With DFT (r2SCAN), we obtain for Ni<sub>7</sub>PdSi<sub>8</sub> (space group P-1) (at a temperature of 600 K) (remark: metallic, and in good metals electrons carry most of the heat; the lattice part leaves out scattering by electrons, so may be too high) a lattice thermal conductivity κ<sub>L</sub> in the a direction of 3.4 W/mK, a κ<sub>L</sub> along b of 3.4 W/mK and a κ<sub>L</sub>,c of 3.2 W/mK.
With r2SCAN+rVV10, we obtain for RbYbInSe<sub>3</sub> (space group Cmcm) a plasma frequency of 1.19 eV, a root-mean-square Fermi velocity of 1.60 ×10⁵ m/s, a ρ<sub>0</sub> × λ of 106 ×10⁻¹⁶ Ω m², a minimum plasma energy ħω_p of 0.37 eV, a largest intraband plasma frequency of 1.74 eV and a ρ × λ (best axis) of 47.2 ×10⁻¹⁶ Ω m².
Calculations on BeSe (space group P42/mnm) with DFT (r2SCAN) yield a frequency of the lowest Γ-point optical mode (negative values denote imaginary frequencies) of 41.50 1/cm, a mean phonon thermal conductivity κ<sub>ph</sub> at a temperature of 300 K of 39.23 W/mK, a lattice contribution to the thermal conductivity normal to the c axis at 300 K of 31.67 W/mK, a κ<sub>ph</sub> ∥ c at 300 K of 54.34 W/mK and an average κ<sub>L</sub> at 300 K (isotopically pure) of 50.67 W/mK.
Calculations on Ba2La2Mn4O11 (space group Cmmm) with r2SCAN+U yield a lattice vibrational free energy at 50 K of 55 meV per atom, a lattice vibrational free energy at 100 K of 53 meV per atom, a lattice vibrational free energy at 200 K of 42 meV per atom, a lattice vibrational free energy at 298 K of 23 meV per atom, a lattice vibrational free energy at 600 K of -74 meV per atom and a lattice vibrational free energy at 1000 K of -260 meV per atom.
With DFT (r2SCAN), we obtain for Sc<sub>2</sub>TaAl<sub>9</sub> (space group P4/mmm) an average Bader charge of Sc of 1.25 e, an average Bader charge of Ta of -1.05 e and an average Bader charge of Al of -0.16 e.
Calculations on p-type carriers in ordered Cs<sub>0.5</sub>Li<sub>0.5</sub>NH<sub>2</sub> (space group P6<sub>2</sub>22) with r2SCAN + SOC (remark: The holes are so heavy that they may hop rather than move in bands, which the calculation assumes) yield a Seebeck coefficient S at T = 900 K and doping concentration 1e+18 cm⁻³ of 811 μV/K, a Seebeck coefficient S at T = 900 K and doping concentration 1e+19 cm⁻³ of 612 μV/K, a Seebeck coefficient S at T = 900 K and doping concentration 1e+20 cm⁻³ of 414 μV/K and a Seebeck coefficient S at T = 900 K and doping concentration 1e+21 cm⁻³ of 211 μV/K.
With r2SCAN shifted to the HSE06 gap, we obtain for Ba<sub>2</sub>MoO<sub>5</sub> (space group I4mm) an ordinary index n<sub>o</sub> at 589 nm (E ⊥ c) of 2.01 and a n<sub>c</sub>(589 nm) of 1.93.
With DFT (r2SCAN), we obtain for Fe3Co4Pt (space group P4/mmm) a number of electrons in occupied 3d states per Fe atom of 6.7, a band center ε_3d − E<sub>F</sub> of occupied Fe states of -3.27 eV, a number of electrons in occupied 3d states per Co atom of 7.8, a band center ε_3d − E<sub>F</sub> of occupied Co states of -2.74 eV, a number of electrons in occupied 5d states per Pt atom of 9.0 and a band center ε_5d − E<sub>F</sub> of occupied Pt states of -4.19 eV.
With DFT (r2SCAN), we obtain for Na<sub>4</sub>OsN<sub>3</sub> (space group Cc) an energy separation to the next valence band of the same spin of 1.85 eV.
With DFT-PBEsol, we obtain for Cd<sub>3</sub>S<sub>2</sub>Se (space group Pmn2<sub>1</sub>) a frequency of the lowest Γ-point optical mode (negative values denote imaginary frequencies) of 31.72 1/cm, a mean phonon thermal conductivity κ<sub>ph</sub> at a temperature of 300 K of 7.235 W/mK and an average κ<sub>L</sub> at 300 K (isotopically pure) of 7.402 W/mK.
Calculations on Rh<sub>5</sub>PtZn<sub>6</sub> (space group Cmmm) with DFT (r2SCAN) yield an Im ε<sub>inter</sub> at ħω = 0.5 eV of 32, an Im ε<sub>inter</sub> at ħω = 0.75 eV of 18, an Im ε<sub>inter</sub> at ħω = 1 eV of 15, an Im ε<sub>inter</sub> at ħω = 1.25 eV of 12, an Im ε<sub>inter</sub> at ħω = 1.5 eV of 11 and an Im ε<sub>inter</sub> at ħω = 2 eV of 14.
Calculations on the (110) facet of K<sub>2</sub>AgBi (space group Cmcm) (outermost layer K, subsurface Bi) with r2SCAN+rVV10 yield a surface relaxation Δz of the outer K atoms (relative to the slab center, outward positive) of -0.38 Å.